[r²SCAN+U] rhombohedral Cu2CoFe3(PO4)6 in R3: m_h (∥ ab) = 2.1 m₀, c-axis hole effective mass = 19 m₀
[r²SCAN+rVV10] Rb2ZrCl8 in C2/m: hole effective mass at 6° from [101] = 2.7 m₀, m_h* along b = 3.4 m₀, hole effective mass at 10° from [10−1] = 14 m₀
[r2SCAN] monoclinic Mg5CdS6 in C2/m: m* of holes at 34° from the normal to (001) = 0.33 m₀, m_h* along b = 1.0 m₀, valence-band hole effective mass at an angle of 34° to a = 2.3 m₀
[r²SCAN+U] monoclinic Ba2NdWO6 in C2/m: hole mass 7° off the c-axis = 2.2 m₀, m_h* along b = 2.4 m₀, hole effective mass at 7° from the a* axis = 17 m₀
[r2SCAN] Pb4ScTa3O13 in R3m: m_h (∥ ab) = 3.9 m₀, c-axis hole effective mass = 6.8 m₀
[r²SCAN+U] orthorhombic BaMo2F8 in Immm: c-axis hole effective mass = 22 m₀
[r²SCAN+rVV10] tetragonal AgAuGa2Se4 in I-4: m_h (∥ ab) = 0.72 m₀, c-axis hole effective mass = 0.21 m₀
[r2SCAN] rhombohedral Zn3Al2Se6 in R3: m_h (∥ ab) = 3.4 m₀, c-axis hole effective mass = 0.45 m₀
[r²SCAN+rVV10] rhombohedral GaS in R-3m: m_h (∥ ab) = 2.3 m₀, c-axis hole effective mass = 0.20 m₀
[r²SCAN+U] monoclinic Na2CrH2F8 in C2/m: hole mass 10° off the c-axis = 9.1 m₀, m_h* along b = 26 m₀, hole effective mass at 10° from the a* axis = 29 m₀
[r²SCAN+rVV10] monoclinic CsSbS2 in P2_1/c: hole effective mass m_h* normal to the (001) plane = 1.4 m₀, m_h* along b = 1.7 m₀, effective mass of holes in the a direction = 4.5 m₀
[r²SCAN+rVV10] C14H13N3O3 in Cc: hole effective mass at 25° from [101] = 5.4 m₀, m_h* along b = 11 m₀, hole effective mass at 13° from [10−1] = 38 m₀
[r²SCAN+rVV10] tetragonal K2AlCl4F in P4/mmm: m_h (∥ ab) = 1.2 m₀, c-axis hole effective mass = 6.6 m₀
[r²SCAN+U] monoclinic CaGeVO5 in C2/c: hole effective mass at 3° from the a* axis = 3.2 m₀, m_h* along b = 12 m₀, hole mass 3° off the c-axis = 15 m₀
[r²SCAN+U] tetragonal PbVF5 in I4/m: c-axis hole effective mass = 27 m₀
[r2SCAN] monoclinic RbFeNbSe3 in P2_1/m: m_h* along b = 0.45 m₀, c-axis hole effective mass = 1.4 m₀, effective hole mass m_h along the reciprocal axis a* = 50 m₀